DFT results

Calculations on orthorhombic cobalt oxide hydroxide (CoO(OH)) [Cmc2₁, #36] with r2SCAN+U+rVV10 yield a magnetic moment per formula unit of 0.00 μB.

Calculations on hexagonal ScMoN₂ [P6₃/mmc, #194] with r2SCAN meta-GGA yield a magnetic moment per formula unit of 0.00 μB.

With r2SCAN meta-GGA, we obtain for Cs2Mg2PtTiSb2O12 [P312] a magnetic moment per formula unit of 0.00 μB.

With DFT-LDA, we obtain for ZrCo5NiSi6 [Cmm2] (remark: doubtful: the smearing may have much effect on the result) a magnetic moment per formula unit of 0.00 μB.

With r2SCAN meta-GGA, we obtain for trigonal TlYS₂ [P3̄m1, #164] a magnetic moment per formula unit of 0.00 μB.

Calculations on monoclinic Ag₂TeS₃ [Cc, #9] with r2SCAN+rVV10 yield a magnetic moment per formula unit of 0.00 μB.

With r2SCAN meta-GGA, we obtain for cubic GaAl₃P₄ [P4̄3m, #215] a magnetic moment per formula unit of 0.00 μB.

Calculations on tetragonal Cs₂TlF₅ [P4/mmm, #123] with HSE06 hybrid DFT yield a magnetic moment per formula unit of 0.00 μB.

Calculations on Ra2CuO2Cl [R-3m] with r2SCAN+U+rVV10 yield a magnetic moment per formula unit of 0.00 μB.

Calculations on cubic CeIn₃ [Pm3̄m, #221] with HSEsol (remark: in its own antiferromagnetic order) yield a magnetic moment per formula unit of 0.00 μB.

Calculations on cubic perovskite RbSrCl₃ with r2SCAN+rVV10 yield a magnetic moment per formula unit of 0.00 μB.

With r2SCAN+rVV10, we obtain for trigonal Pb₂BrF₃ [P3̄m1, #164] a magnetic moment per formula unit of 0.00 μB.

With BEEF-vdW, we obtain for monoclinic Pt₆Ni₅Al [C2/m, #12] a magnetic moment per formula unit of 4.37 μB.

Calculations on monoclinic AlH₂SBr₃ [P2₁, #4] with r2SCAN+rVV10 yield a magnetic moment per formula unit of 0.00 μB.

Calculations on L21 Ni₂MnGa with r2SCAN meta-GGA yield a magnetic moment per formula unit of 4.64 μB.

With r2SCAN meta-GGA, we obtain for orthorhombic sodium magnesium fluoride (NaMgF₃) [Pnma, #62] a magnetic moment per formula unit of 0.00 μB.

Calculations on monoclinic (VO)₂F₄·3H₂O [C2/c, #15] with r2SCAN+U+rVV10 yield a magnetic moment per formula unit of 0.00 μB.

Calculations on TlPd2TiO5 [Pmma] with r2SCAN meta-GGA yield a magnetic moment per formula unit of 0.00 μB.

Calculations on tetragonal Rh₄Zn₂SnGe [P4/mmm, #123] with r2SCAN+rVV10 yield a magnetic moment per formula unit of 0.00 μB.

Calculations on monoclinic BiSb₂S₅ [C2, #5] with r2SCAN+rVV10 yield a magnetic moment per formula unit of 0.00 μB.

Calculations on monoclinic Ca₂HfVSb₄ [P2/m, #10] with r2SCAN meta-GGA (remark: another spin order may be lower) yield a magnetic moment per formula unit of 1.78 μB.

Calculations on Lu2CuGa3 [P3m1] with r2SCAN meta-GGA yield a magnetic moment per formula unit of 0.00 μB.

Calculations on LiMnCuAl [F-43m] with r2SCAN meta-GGA yield a magnetic moment per formula unit of 4.0 μB.

Calculations on trigonal K₂RuF₆ [P3̄m1, #164] with mBEEF (remark: other calculations of this phase find no net moment) yield a magnetic moment per formula unit of 2.00 μB.